When the ZrO₂/crystalline HfWN₂ interface is calculated with r2SCAN meta-GGA (remark: a learned potential made the glass; this method failed its lab check), the effective gate work function φm,eff is 4.290 eV. We ran r2SCAN+rVV10 on the Mössbauer signal from 121Sb nuclei in C₁₂H₁₀Cl₃N₂Sb [P1̄] and found that its Sb Mössbauer shift δ (w.r.t. InSb) is -8.33 mm/s, its signed quadrupole coupling constant (QCC) of Sb is 6.85 mm/s, its electric field gradient Vzz at Sb is -15.6 ×10²¹ V/m² and its ηQ(Sb) is 0.38. We ran r2SCAN meta-GGA on Cu₅Al₂Si [Pbam] and found that its free-carrier plasma energy without interband screening is 6.18 eV, its lowest of the three principal unscreened plasma energies is 5.77 eV, its energy of the lowest-lying plasmon is 17.74 eV, its −ε1/ε2 at 633 nm is 0.55, its solar energy absorption of an opaque layer is 29 % and its daylight transmittance of a 10 nm film is 19 %. When Ti₃InN [Cmcm] is calculated with r2SCAN meta-GGA, the percent expansion of the a axis for 1% volume expansion is 0.28, the Δb/b (%) per 1% ΔV/V is 0.52 and the percent c-axis strain at 1% volumetric strain is 0.20. We ran r2SCAN meta-GGA on YAgIn3 [I4mm] and found that its ΔHf is -0.31 eV/atom. When PrRu2P2 [I4/mmm] is calculated with r2SCAN meta-GGA, the rigidity modulus is 72.0 GPa, the elastic modulus (E) is 180 GPa, the Poisson's coefficient ν is 0.25, the mass density is 7.79 g/cm3, the incompressibility K is 101 GPa and the universal anisotropic index is 1.9. When TaPtS₅ [Cmcm] is calculated with HSE06+SOC, the intrinsic Saa(300 K) is -2 μV/K and the intrinsic Saa(900 K) is -4 μV/K. When BaCrSe₃ [Pm3̄m] is calculated with PBEsol+DMFT (remark: not the ground state), the largest paramagnetic-state d-shell local moment at long times is 3.082 μ_B and the maximum instantaneous local moment of a d shell is 3.340 μ_B. We ran Boltzmann equation in the hybrid HSE06 on Lu₂O₃ [R3̄c] (temperature: 300) and found that its average lattice thermal conductivity at room temperature from the Boltzmann transport equation (HSE06) is 14.75 W/m-K, its smallest principal value of the HSE06 BTE lattice thermal conductivity tensor at room temperature is 14.45 W/m-K, its lattice thermal conductivity anisotropy ratio κ_max/κ_min at room temperature (BTE, HSE06) is 1.03, its average phonon linewidth as a percentage of frequency at room temperature from a BTE calculation at the HSE06 level is 1.77 % and its proportion of lattice thermal conductivity due to interband phonon tunnelling at room temperature (Boltzmann transport, HSE06) is 1.87 %. When Lu2O3 (Ia-3) is measured, the thermal conductivity is 12.6 W/(m K) (single crystal, undoped). When Ba2GaTe [Cmcm] is calculated with r2SCAN+rVV10, the Te 5s orbital occupancy per atom is 1.9, the tellurium 5s band centre (filled states only, Fermi level at zero) is -11.27 eV, the Te 5p orbital occupancy per atom is 5.4 and the tellurium 5p band centre (filled states only, Fermi level at zero) is -3.00 eV. We ran r2SCAN meta-GGA on Ba₂Pt₅Au₅ [Pmmm] and found that its Ba 5p orbital occupancy per atom is 6.0, its barium 5p band centre (filled states only, Fermi level at zero) is -13.15 eV, its Pt 5d orbital occupancy per atom is 9.2, its platinum 5d band centre (filled states only, Fermi level at zero) is -2.57 eV, its Au 5d orbital occupancy per atom is 9.7 and its gold 5d band centre (filled states only, Fermi level at zero) is -4.35 eV. We ran r2SCAN+U on BiNiNbO5 [P-1] and found that its ΔHf is -2.04 eV/atom. When a (110)-oriented La₂Si₂O₇ surface [C2/m] (top layer 2 O, then La, from the bulk band edges) is calculated with HSE06 hybrid DFT, the surface ionization potential is 6.76 eV. When Y2Pt4In3Sn [P-4m2] is calculated with r2SCAN meta-GGA, the free-carrier plasma energy without interband screening is 3.97 eV, the lowest of the three principal unscreened plasma energies is 2.57 eV, the energy of the lowest-lying plasmon is 12.95 eV, the −ε1/ε2 at 633 nm is 0.27, the solar energy absorption of an opaque layer is 42 % and the daylight transmittance of a 10 nm film is 32 %. We ran r2SCAN meta-GGA on Y₅P₄Te [Immm] and found that its reflectance at 450 nm is 35 %, its reflectance at 550 nm is 33 %, its reflectance at 633 nm is 32 % and its reflectance at 650 nm is 32 %. We ran r2SCAN meta-GGA on Cu₂TiP₂ [P3̄m1] and found that its mass density is 5.520 g/cm3, its nearest-neighbor distance averaged over all atoms is 2.332 angstrom, its unit-cell parameter a is 3.703 angstrom, its lattice constant c is 6.000 angstrom and its average Ti-site bond length (6 nearest neighbors) is 2.568 angstrom.